iron pyrite (FeS2), at p = 15 GPa
functional: GGA-PBEsol
remark: doubtful: the gap is so narrow that the bands may be inverted
effective mass of electrons: 0.31 m0

Ca3NSb in Pm-3m, no. 221
functional: r2SCAN+rVV10
effective mass of electrons: 0.20 m0

cubic Rb2S, (001) in-plane biaxial strain of -1.6%
functional: GGA-PBEsol
effective mass of electrons: 0.33 m0

GaAl2P2As in I-4m2
functional: GGA-PBE
remark: doubtful
effective mass of electrons: 0.36 m0

rutile MgF2 in P42/mnm, -2% uniaxial strain along [001]
functional: GGA-PBE
effective mass of electrons: 0.53 m0

KO3Cl phase II in R3m, no. 160
functional: LDA
effective mass of electrons: 1.08 m0

Bi2Sb2Se3Te3 in Cm, no. 8
functional: r2SCAN+D3(BJ)
effective mass of electrons: 0.17 m0

Sn2CsO2F5 in Cmmm, no. 65
functional: r2SCAN+rVV10
effective mass of electrons: 0.55 m0

AlGaScN3 in I4mm, no. 107
functional: LDA
remark: doubtful
effective mass of electrons: 0.24 m0

Au2S in Pn-3m, no. 224
functional: GGA-PBEsol
effective mass of electrons: 0.19 m0

BN in P-6m2, no. 187, nanosheet, thickness of 4 layers
functional: GLLB-SC
effective mass of electrons: 0.55 m0

NaNCO in R3m, no. 160, (0001) in-plane biaxial strain of +1.5%
functional: mBJ
effective mass of electrons: 0.71 m0